Simulation summary

compound, space group, method, result
Ba3HfTi2O9, Pmm2, DFT (PBE), conventional cell volume (Z = 1) 209.1 Å³
ZnHg2SSe2, P3m1, PET-MAD-S 1.6 (machine-learned potential), unit cell volume 313.2 Å³; number of formula units Z 2
Tl5AgP2O8, P1, r²SCAN+rVV10, volume of the conventional unit cell (16 atoms) 288.0 Å³
diiridium phosphide, Fm-3m, DFT (r2SCAN), volume of the conventional unit cell (12 atoms) 170.8 Å³
manganese(VI) oxide, P2/c, DFT (PBEsol), unit cell volume 160.6 Å³; number of formula units Z 4
Pb2O2HI, C2/m, r²SCAN+rVV10, unit cell volume (Z = 4) 597.8 Å³
Ni3Ga4, C2/m, DFT (PBEsol), unit cell volume (Z = 2) 196.9 Å³
Sn2SiS4, C2/c, r²SCAN+rVV10, conventional cell volume 728.8 Å³; number of atoms in the cell 28; volume per atom 26.03 Å³
TmBa2SbO6, Fm-3m, DFT (r2SCAN), unit cell volume 586.4 Å³; number of formula units Z 4
Zr3CN, R3c, LAK, volume of the conventional unit cell (hexagonal axes) 461.8 Å³; number of formula units Z 6
cubic cadmium(II) telluride, -, r²SCAN+rVV10, conventional cell volume (Z = 4) 277.2 Å³
Rh4TiAg3, P4/mmm, BEEF-vdW, conventional cell volume 127.2 Å³; number of atoms in the cell 8